Calculated properties

Crystal, Symmetry, System, Functional, Result, experiment
Ag1 S1 Se2 Sr1 Y1, Cmcm, -, DFT (r2SCAN), vibrational entropy S_vib at T = 50 K 33.6 J/(mol K); vibrational entropy S_vib at T = 100 K 93.0 J/(mol K); vibrational entropy S_vib at T = 200 K 179.4 J/(mol K); vibrational entropy S_vib at T = 298 K 235.8 J/(mol K); vibrational entropy S_vib at T = 600 K 337.8 J/(mol K); vibrational entropy S_vib at T = 1000 K 414.0 J/(mol K), -
Cu2MgSiSe3S, Cm, -, DFT (r2SCAN), vibrational entropy S_vib at T = 50 K 32.8 J/(mol K); vibrational entropy S_vib at T = 100 K 92.0 J/(mol K); vibrational entropy S_vib at T = 200 K 190.4 J/(mol K); vibrational entropy S_vib at T = 298 K 259.2 J/(mol K); vibrational entropy S_vib at T = 600 K 392.0 J/(mol K); vibrational entropy S_vib at T = 1000 K 492.0 J/(mol K), -
Cd5 O6 Zn1, C2/m, -, DFT (r2SCAN), "constant-volume heat capacity (Cv, 50 K) 65 J/(mol K); constant-volume heat capacity (Cv, 100 K) 149 J/(mol K); constant-volume heat capacity (Cv, 200 K) 233 J/(mol K); constant-volume heat capacity (Cv, 298 K) 265 J/(mol K); constant-volume heat capacity (Cv, 600 K) 289 J/(mol K); constant-volume heat capacity (Cv, 1000 K) 295 J/(mol K)", -
CaPbMo2O8, I-4, -, DFT-PBEsol, average high-frequency dielectric constant 4.825; mean linear thermal expansivity at 300 K 13.83 ×10⁻⁶ K⁻¹; Grüneisen parameter at 300 K 1.366; constant-pressure heat capacity (Cp) at 300 K 236.3 J/(mol K); S(298.15 K) 284.2 J/(mol K); static refractive index n(0) averaged over directions 2.197, -
Mg5 Ni9 P7, P-6, -, DFT (r2SCAN), formation energy relative to the convex hull 3 meV per atom; E_coh 4.17 eV atom⁻¹; D(EF) 0.48 per eV per atom; Sommerfeld constant without mass enhancement 23.9 mJ/(mol K²); D_calc 5.36 g/cc, -
C6H8CdN10O2, Fdd2, -, r2SCAN+rVV10, "constant-volume heat capacity (Cv, 50 K) 73 J/(mol K); constant-volume heat capacity (Cv, 100 K) 143 J/(mol K); constant-volume heat capacity (Cv, 200 K) 221 J/(mol K); constant-volume heat capacity (Cv, 298 K) 284 J/(mol K); constant-volume heat capacity (Cv, 600 K) 443 J/(mol K); constant-volume heat capacity (Cv, 1000 K) 545 J/(mol K)", -
Au1 La1 S1 Se2 Sr1, Cmcm, -, r2SCAN+rVV10, vibrational entropy S_vib at T = 50 K 48.6 J/(mol K); vibrational entropy S_vib at T = 100 K 112.2 J/(mol K); vibrational entropy S_vib at T = 200 K 200.4 J/(mol K); vibrational entropy S_vib at T = 298 K 257.4 J/(mol K); vibrational entropy S_vib at T = 600 K 360.0 J/(mol K); vibrational entropy S_vib at T = 1000 K 435.6 J/(mol K), -
Ag1 Cu3 Zn2, C2/m, -, DFT (r2SCAN), formation energy relative to the convex hull 50 meV per atom; E_coh 2.95 eV atom⁻¹; D(EF) 0.25 per eV per atom; Sommerfeld constant without mass enhancement 3.54 mJ/(mol K²); D_calc 9.01 g/cc, -
LuV2O6, P-1, -, r2SCAN+U, vibrational entropy S_vib at T = 50 K 9.9 J/(mol K); vibrational entropy S_vib at T = 100 K 38.7 J/(mol K); vibrational entropy S_vib at T = 200 K 105.3 J/(mol K); vibrational entropy S_vib at T = 298 K 163.8 J/(mol K); vibrational entropy S_vib at T = 600 K 295.2 J/(mol K); vibrational entropy S_vib at T = 1000 K 403.2 J/(mol K), -
C15 ZrFe2, Fd-3m, keeping the NpFe2 lattice, PBEsol+DMFT, Sommerfeld parameter γ 23.376 mJ/(mol K²), -
BaGa4O7, C2/c, -, "r2SCAN, harmonic", r2SCAN first phonon gap ω_top/ω_bottom (no gap = 1) 1.11; zero-point energy EZP from r2SCAN phonons 66.5 meV per atom; entropy of lattice vibrations at 298 K at the r2SCAN level 259 J/(mol K), -
Al11 La1 Mn1, C2/m, -, DFT (r2SCAN), formation energy relative to the convex hull 16 meV per atom; E_coh 3.80 eV atom⁻¹; D(EF) 0.41 per eV per atom; Sommerfeld constant without mass enhancement 12.5 mJ/(mol K²); D_calc 3.64 g/cc, -
Ni6SiSb, P4/mmm, -, DFT (r2SCAN), formation energy relative to the convex hull 32 meV per atom; E_coh 4.64 eV atom⁻¹; D(EF) 0.45 per eV per atom; Sommerfeld constant without mass enhancement 8.56 mJ/(mol K²); D_calc 9.07 g/cc; formation enthalpy with spin-orbit coupling -0.248 eV atom⁻¹, -
WC-type niobium nitride (NbN), -, under 5 GPa, PBEsol+DMFT, Sommerfeld parameter γ 0.262 mJ/(mol K²), NbN (phase not stated) at ambient pressure: Sommerfeld coefficient = 2.6 mJ/(mol K²) (low-temperature specific heat)
Ga6 Sn1 Zn1, P4/mmm, -, DFT (r2SCAN), formation energy relative to the convex hull 171 meV per atom; E_coh 2.55 eV atom⁻¹; D(EF) 0.42 per eV per atom; Sommerfeld constant without mass enhancement 7.84 mJ/(mol K²); D_calc 6.66 g/cc; formation enthalpy with spin-orbit coupling 0.173 eV atom⁻¹, -
Ca2 Ga4 Ni1 Pt3, P-4m2, -, DFT (r2SCAN), formation energy relative to the convex hull 17 meV per atom; E_coh 4.56 eV atom⁻¹; D(EF) 0.45 per eV per atom; Sommerfeld constant without mass enhancement 10.6 mJ/(mol K²); D_calc 9.14 g/cc; formation enthalpy with spin-orbit coupling -0.821 eV atom⁻¹, -
Pd12Cu6Se, R-3, -, DFT (r2SCAN), formation energy relative to the convex hull 60 meV per atom; E_coh 4.02 eV atom⁻¹; D(EF) 0.83 per eV per atom; Sommerfeld constant without mass enhancement 37.4 mJ/(mol K²); D_calc 10.79 g/cc, -
C3 Nb4 Zn1, P63/mmc, -, DFT (r2SCAN), formation energy relative to the convex hull 42 meV per atom; E_coh 6.83 eV atom⁻¹; D(EF) 0.16 per eV per atom; Sommerfeld constant without mass enhancement 2.96 mJ/(mol K²); D_calc 7.63 g/cc, -
TiBi, P63/mmc, started as NiAs type, PBEsol+DMFT, Sommerfeld parameter γ 8.186 mJ/(mol K²), -
Al2 Fe3 Mn1, Cmmm, -, PBEsol+DMFT, Sommerfeld parameter γ 74.40 mJ/(mol K²), -
PbAlIO6, P312, -, DFT (r2SCAN), vibrational entropy S_vib at T = 50 K 18.9 J/(mol K); vibrational entropy S_vib at T = 100 K 51.3 J/(mol K); vibrational entropy S_vib at T = 200 K 115.2 J/(mol K); vibrational entropy S_vib at T = 298 K 171.9 J/(mol K); vibrational entropy S_vib at T = 600 K 301.5 J/(mol K); vibrational entropy S_vib at T = 1000 K 409.5 J/(mol K), -
B3 Nb1 Ta1, Amm2, "m/n superlattice, m = 1, n = 1", PBEsol+DMFT, Sommerfeld parameter γ 3.190 mJ/(mol K²), -
Ag3 S4 Ta1, Pmn21, -, DFT (r2SCAN), vibrational entropy S_vib at T = 50 K 76.8 J/(mol K); vibrational entropy S_vib at T = 100 K 149.6 J/(mol K); vibrational entropy S_vib at T = 200 K 253.6 J/(mol K); vibrational entropy S_vib at T = 298 K 324.8 J/(mol K); vibrational entropy S_vib at T = 600 K 458.4 J/(mol K); vibrational entropy S_vib at T = 1000 K 559.2 J/(mol K), -
Ru1 Y2 Zn3, R-3m, -, DFT (r2SCAN), formation energy relative to the convex hull 9 meV per atom; E_coh 3.57 eV atom⁻¹; D(EF) 0.53 per eV per atom; Sommerfeld constant without mass enhancement 7.44 mJ/(mol K²); D_calc 7.25 g/cc, -
NbMo, Fd-3m, -, PBEsol+DMFT, Sommerfeld parameter γ 3.288 mJ/(mol K²), "Nb0.5Mo0.5 (alloy, bcc, Im-3m): Sommerfeld coefficient = 2.01 mJ/(mol K²)"
Ta2VFe3, P63/mmc, -, DFT (r2SCAN), formation energy relative to the convex hull 0.0 meV per atom; E_coh 5.90 eV atom⁻¹; D(EF) 0.57 per eV per atom; Sommerfeld constant without mass enhancement 8.10 mJ/(mol K²); D_calc 11.7 g/cc; formation enthalpy with spin-orbit coupling -0.142 eV atom⁻¹, -
La3Mg4Ni4, Immm, -, DFT (r2SCAN), formation energy relative to the convex hull 53 meV per atom; E_coh 3.56 eV atom⁻¹; D(EF) 0.56 per eV per atom; Sommerfeld constant without mass enhancement 14.6 mJ/(mol K²); D_calc 5.38 g/cc, -
As2 Ca2 Sr1, P-3m1, -, PET-OMAD-S (machine-learned potential), wavenumber of the lowest-lying optical phonon at the Brillouin zone centre (negative if imaginary) 95.67 1/cm; mean linear thermal expansivity at 300 K 16.05 ×10⁻⁶ K⁻¹; Grüneisen parameter at 300 K 1.307; constant-pressure heat capacity (Cp) at 300 K 121.90 J/(mol K); S(298.15 K) 190.10 J/(mol K), -
β-Ga2Se3, Cc, -, DFT (r2SCAN), vibrational entropy S_vib at T = 50 K 25.0 J/(mol K); vibrational entropy S_vib at T = 100 K 68.0 J/(mol K); vibrational entropy S_vib at T = 200 K 135.5 J/(mol K); vibrational entropy S_vib at T = 298 K 181.0 J/(mol K); vibrational entropy S_vib at T = 600 K 265.5 J/(mol K); vibrational entropy S_vib at T = 1000 K 328.5 J/(mol K), Ga2Se3 (phase not stated): standard entropy = 192.1 J/(mol K) (298 K)
CoAuInSb, P2/m, -, PBEsol+DMFT, Sommerfeld parameter γ 7.404 mJ/(mol K²), -
Cu1 Mn1 Pt2, I4/mmm, -, DFT (r2SCAN), formation energy relative to the convex hull 0.0 meV per atom; E_coh 5.11 eV atom⁻¹; D(EF) 0.38 per eV per atom; Sommerfeld constant without mass enhancement 3.60 mJ/(mol K²); D_calc 15 g/cc; formation enthalpy with spin-orbit coupling -0.468 eV atom⁻¹, -
Li3MnPtO6, C2, -, DFT (r2SCAN), formation energy relative to the convex hull 83 meV per atom; E_coh 4.44 eV atom⁻¹; D(EF) 0.14 per eV per atom; Sommerfeld constant without mass enhancement 3.7 mJ/(mol K²); D_calc 5.77 g/cc; formation enthalpy with spin-orbit coupling -1.659 eV atom⁻¹, -